Computed values

DFT-r2SCAN predicts that In2Te3 (Imm2) (remark: of the electrons alone, at long wavelengths) has a refractive index of 2.95 and a birefringence of 0.0175.